Simulation summary

formula; space group; theory; remark; result
VNbO4; C2/m, #12; SevenNet-l3i5 (machine-learned potential); -; "unit cell volume (Z = 4) 322.7 Å³; volume per atom 13.45 Å³"
Zr2PbAsTe2; P-4m2; LDA; -; "unit cell volume 136.3 Å³; number of formula units Z 1; volume per atom 22.72 Å³"
Sc6CuAuIn4; I4/mmm; HSE06; -; "unit cell volume 507.9 Å³; number of formula units Z 2"
BiSbSe3; R3m, #160; rev-vdW-DF2; -; "unit cell volume (hexagonal axes) 430.6 Å³; number of atoms in the cell 15"
hexagonal MgB2; -; r²SCAN; -; "unit cell volume 28.65 Å³; number of formula units Z 1"
Al4SbPS3; P-6m2, #187; PET-OMat-S+D3(BJ) (machine-learned potential); -; unit cell volume (Z = 1) 183.5 Å³
Sr3ZrFeRuO9; P3m1; PBEsol; -; "unit cell volume (Z = 1) 180.2 Å³; volume per atom 12.01 Å³"
Na2RhF5; Cmcm, #63; r²SCAN; -; "unit cell volume (32 atoms) 484.2 Å³; volume per atom 15.13 Å³"
cubic AlN; F-43m, #216; PBE; -; unit cell volume (8 atoms) 85.37 Å³
Te; C2, #5; PET-OMAD-S+D3(BJ) (machine-learned potential); doubtful; "unit cell volume 178.0 Å³; number of atoms in the cell 6"
Au2SnTe2S; Cmc2_1, #36; r2SCAN+rVV10; -; "unit cell volume (Z = 4) 694.1 Å³; volume per atom 28.92 Å³"
SrAuSb; P-6m2, #187; HSE06; -; unit cell volume (9 atoms) 255.4 Å³
Mn3Se2S; Cmcm, #63; r2SCAN+rVV10; -; "unit cell volume (Z = 4) 445.2 Å³; volume per atom 18.55 Å³"
Li2BaHgSb2; P3m1, #156; r²SCAN; -; "unit cell volume 162.5 Å³; number of atoms in the cell 6; volume per atom 27.08 Å³"
Ba3CaSn2Sb4; C2; PET-MAD-S 1.6 (machine-learned potential); -; "unit cell volume 697.0 Å³; number of atoms in the cell 20"
Ni3Al4; C2/m, #12; PBEsol; -; "unit cell volume 196.3 Å³; number of formula units Z 2"